With MACE-MPA-0+D3(BJ) (machine-learned potential), we obtain for La2Cl3I3 (Amm2, orthorhombic) (under uniaxial strain of +1.5% in the [100] direction) an energy relative to the unstrained cell of 0.954 meV/atom and a uniaxial stress, positive in tension of 0.609 GPa. Calculations on zinc-blende GaAs (F-43m) (+3% biaxial strain in the (001) plane) with PBE yield an energy relative to the unstrained cell of 12.66 meV/atom and a mean in-plane stress, positive in tension of 2.772 GPa. With r2SCAN, we obtain for TiCd (P4/nmm, tetragonal) (biaxially strained by +3% in the (001) plane) (remark: doubtful) an energy relative to the unstrained cell of 14.91 meV/atom. With r2SCAN, we obtain for InB3N4 (P-43m, cubic) (biaxially strained by -0.75% in the (001) plane) an energy relative to the unstrained cell of 1.602 meV/atom and a mean in-plane stress, positive in tension of -3.878 GPa. Calculations on tetragonal PbTiO3 (P4mm) (+2.4% biaxial strain in the (001) plane, other dimensions held) with SevenNet-0 (machine-learned potential) (remark: doubtful: it relaxed to a cell whose proportions differ from the given one's by over 8%) yield an energy relative to the unstrained cell of 11.22 meV/atom and a mean in-plane stress, positive in tension of 5.007 GPa. With PBEsol, we obtain for K2PtBr4 (P4/mmm, tetragonal) ((001) in-plane biaxial strain of +2%, no out-of-plane cell relaxation) an energy relative to the unstrained cell of 2.293 meV/atom and a mean in-plane stress, positive in tension of 0.580 GPa. Calculations on layered LiRhO2 (R-3m, rhombohedral) (biaxially strained by -2% in the (0001) plane) with PBE yield an energy relative to the unstrained cell of 6.962 meV/atom and a mean in-plane stress, positive in tension of -5.674 GPa. Calculations on MgZnO2 (P3m1) (+2% biaxial strain in the (0001) plane) with rigid-ion Morse (force field) yield an energy relative to the unstrained cell of 3.588 meV/atom and a mean in-plane stress, positive in tension of 2.016 GPa. Calculations on Na3OCl (Pm-3m, cubic) (biaxially strained by +1.5% in the (001) plane) with optB86b-vdW yield an energy relative to the unstrained cell of 1.933 meV/atom and a mean in-plane stress, positive in tension of 1.203 GPa. With PET-MAD-S 1.6 (machine-learned potential), we obtain for CdTe (biaxially strained by -2% in the (001) plane) an energy relative to the unstrained cell of 2.800 meV/atom and a mean in-plane stress, positive in tension of -0.701 GPa. Calculations on body-centered tetragonal In (under uniaxial strain of +1.2% in the [100] direction) with PBEsol (remark: doubtful: the k-mesh, or the interpolation on it, may be too coarse) yield an energy relative to the unstrained cell of -0.355 meV/atom and a uniaxial stress, positive in tension of -0.001 GPa. Calculations on WC-type NbN (P-6m2) (-1% biaxial strain in the (11-20) plane) with PET-OMAD-S (machine-learned potential) yield an energy relative to the unstrained cell of 4.112 meV/atom and a mean in-plane stress, positive in tension of -6.364 GPa. With PET-OMat-S (machine-learned potential), we obtain for B2NP (P3m1) (-0.75% biaxial strain in the (0001) plane) an energy relative to the unstrained cell of 1.395 meV/atom and a mean in-plane stress, positive in tension of -3.541 GPa. Calculations on Zn2STe (P-4m2) (+1.5% biaxial strain in the (001) plane) with LAK yield an energy relative to the unstrained cell of 3.292 meV/atom and a mean in-plane stress, positive in tension of 1.579 GPa. With LDA, we obtain for ScAlN2 (P3m1) (+1.2% biaxial strain in the (0001) plane) an energy relative to the unstrained cell of 1.495 meV/atom and a mean in-plane stress, positive in tension of 1.516 GPa. With GFN1-xTB (tight binding), we obtain for AlAs (biaxially strained by -0.75% in the (001) plane) an energy relative to the unstrained cell of 0.588 meV/atom and a mean in-plane stress, positive in tension of -0.603 GPa.